Simulation summary

Formula	Symmetry	Functional	Result
ordered AgSe0.5S1.5	Cc	DFT-r2SCAN	elastic stiffness constant C44 10.2 GPa; elastic stiffness constant C55 9.1 GPa; elastic stiffness constant C66 16.1 GPa; elastic stiffness constant C15 3.9 GPa; elastic stiffness constant C25 -4.8 GPa; elastic stiffness constant C35 -6.6 GPa
Y2Pt6Si	C2/m	DFT-r2SCAN	elastic stiffness constant C46 0.0 GPa
C34H32N4O8Zn2	P-1	r2SCAN+rVV10	elastic stiffness constant C45 -0.2 GPa; elastic stiffness constant C46 -0.3 GPa; elastic stiffness constant C56 -0.9 GPa
C14H13AgF6N5P	P-1	r2SCAN+rVV10	elastic stiffness constant C44 5.5 GPa; elastic stiffness constant C55 13.1 GPa; elastic stiffness constant C66 2.9 GPa; elastic stiffness constant C14 2.6 GPa; elastic stiffness constant C15 3.8 GPa; elastic stiffness constant C16 0.5 GPa
Ba2MnHfSe5	Cmc21	r2SCAN+rVV10	elastic stiffness constant C11 91.4 GPa; elastic stiffness constant C12 26.5 GPa; elastic stiffness constant C13 33.2 GPa; elastic stiffness constant C22 56.4 GPa; elastic stiffness constant C23 31.8 GPa; elastic stiffness constant C33 62.0 GPa
Zn2GaAsO6	C2/c	DFT-r2SCAN	elastic stiffness constant C46 8.5 GPa
Ca8Mg2Ag	C2/m	DFT-r2SCAN	elastic stiffness constant C46 2.0 GPa
La2NiAl7	I41md	DFT-r2SCAN	elastic stiffness constant C11 137 GPa; elastic stiffness constant C12 38.7 GPa; elastic stiffness constant C13 62.0 GPa; elastic stiffness constant C33 135 GPa; elastic stiffness constant C44 65.2 GPa; elastic stiffness constant C66 60.9 GPa
C7H3Cl2N	C2/m	r2SCAN+rVV10	elastic stiffness constant C11 21.0 GPa; elastic stiffness constant C12 13.7 GPa; elastic stiffness constant C13 6.4 GPa; elastic stiffness constant C22 25.5 GPa; elastic stiffness constant C23 3.0 GPa; elastic stiffness constant C33 17.5 GPa
CuScOS	R-3m	DFT-r2SCAN	elastic stiffness constant C11 201 GPa; elastic stiffness constant C12 107 GPa; elastic stiffness constant C13 92.1 GPa; elastic stiffness constant C33 218 GPa; elastic stiffness constant C44 71.3 GPa; elastic stiffness constant C14 -6.7 GPa
La3ZnAl2	P-3m1	DFT-r2SCAN	elastic stiffness constant C11 93.4 GPa; elastic stiffness constant C12 29.9 GPa; elastic stiffness constant C13 21.8 GPa; elastic stiffness constant C33 105 GPa; elastic stiffness constant C44 24.7 GPa; elastic stiffness constant C14 -12.7 GPa
BaFeF5	P21/c	r2SCAN+U	elastic stiffness constant C11 101 GPa; elastic stiffness constant C12 32.6 GPa; elastic stiffness constant C13 44.5 GPa; elastic stiffness constant C22 99.1 GPa; elastic stiffness constant C23 29.4 GPa; elastic stiffness constant C33 91.7 GPa
NbRh2Zn	Pmmn	DFT-r2SCAN	elastic stiffness constant C11 356 GPa; elastic stiffness constant C12 131 GPa; elastic stiffness constant C13 179 GPa; elastic stiffness constant C22 287 GPa; elastic stiffness constant C23 211 GPa; elastic stiffness constant C33 315 GPa
FeSi	C2/m	DFT-r2SCAN	elastic stiffness constant C46 2.5 GPa
Y2Rh2Sn	C2/c	DFT-r2SCAN	elastic stiffness constant C46 5.3 GPa
LaIr4B4	P42/n	DFT-r2SCAN	elastic stiffness constant C11 345 GPa; elastic stiffness constant C12 167 GPa; elastic stiffness constant C13 188 GPa; elastic stiffness constant C33 415 GPa; elastic stiffness constant C44 91.5 GPa; elastic stiffness constant C66 95.0 GPa